First-principles data

[r2SCAN linear response, Monte Carlo] GeTcO4 (C2/m), transition: Néel: Néel temperature by linear response = 79 K